First-principles data

Compound	Symmetry	Case	Method	Remark	Result
La2Si3O9	P63/m	(0001) slab, top layer La, then 3 O, from the bulk band edges	hybrid DFT (HSE06)	-	surface ionization energy 3.59 eV
FeCo5	P4/mmm	-	DFT (r2SCAN)	-	unscreened plasma energy of free electrons 7.20 eV; least unscreened plasma energy over polarisations 6.63 eV; lowest plasmon 12.05 eV; plasmonic quality −ε1/ε2 at 633 nm 0.38; sunlight absorbed by an opaque piece 31 %; daylight through a 10 nm film 21 %
Ca2Ge2Bi	Cmmm	-	r2SCAN+rVV10	elastically unstable	elastic constant (C11) 84.1 GPa; elastic constant (C12) 49.4 GPa; elastic constant (C13) 30.6 GPa; elastic constant (C22) 122 GPa; elastic constant (C23) 4.3 GPa; elastic constant (C33) 89.6 GPa
Sc2MgCu2	P4/mbm	-	DFT (r2SCAN)	-	field gradient Vzz (Sc) 1.76 ×10²¹ V/m²; field gradient's asymmetry (Sc) 0.77; quadrupole coupling size (Sc) 9.37 MHz; highest NQR line (Sc) 1.88 MHz; field gradient Vzz (Mg) 1.80 ×10²¹ V/m²; field gradient's asymmetry (Mg) 0.00
AgIn2AsTe2	I-4m2	-	r2SCAN+SOC	The undoped crystal's own electrons and holes change the coefficient by 10 μV/K or more up to 10¹⁹ per cm³ at 300 K, up to 10¹⁹ at 600 K and up to 10²⁰ at 900 K, and the second set's often at heavier doping and lower temperature too. Those values, of which some even have their sign reversed, hang on the gap, and on giving electrons and holes the same relaxation time. r2SCAN usually makes a gap too narrow. HSE06 gives these bands a gap of 0.34 eV	undoped Seebeck coefficient (a, 300 K) -87 μV/K; undoped Seebeck coefficient (a, 600 K) -69 μV/K; undoped Seebeck coefficient (a, 900 K) -56 μV/K; undoped Seebeck coefficient (c, 600 K) -92 μV/K; undoped Seebeck coefficient (c, 900 K) -99 μV/K
ScGa2InN4	Pmm2	-	PBE0	-	calculated band gap 3.12 eV
Na3HBrCl	P21/m	-	r2SCAN+rVV10	-	electron mass (along b) 0.72 m_e; electron mass (at 12° from [101]) 0.80 m_e; electron mass (at 17° from [10−1]) 1.7 m_e
Y6AsP3S2	C2/m	-	DFT (r2SCAN)	-	nearest neighbours (Y–P) 2.79 Å; nearest neighbours (Y–S) 2.84 Å; nearest neighbours (Y–As) 2.85 Å
MnAuO3	P21/m	(100) surface, 13.3 Å film	r2SCAN+rVV10	not the ground state; doubtful: it includes the strain energy of another functional's geometry	surface energy 1.56 J/m2
LiCaMgSiN3	C2/m	positive charge carriers (holes)	HSE06+SOC	-	Seebeck coefficient at 900 K (doping 1e+18 per cm³) 705 μV/K; Seebeck coefficient at 900 K (doping 1e+19 per cm³) 507 μV/K; Seebeck coefficient at 900 K (doping 1e+20 per cm³) 312 μV/K; Seebeck coefficient at 900 K (doping 1e+21 per cm³) 139 μV/K
AgAuZn4	C2/m	-	DFT (r2SCAN)	-	absorption of a small sphere in water (400 to 700 nm) 12 μm²/μm³; absorption of a small sphere in water (700 to 1350 nm) 2.5 μm²/μm³
LiEuAs	Pnma	-	DFT (r2SCAN)	-	mean Bader basin volume (Li) 3.7 Å³; mean Bader basin volume (Eu) 21.9 Å³; mean Bader basin volume (As) 40.1 Å³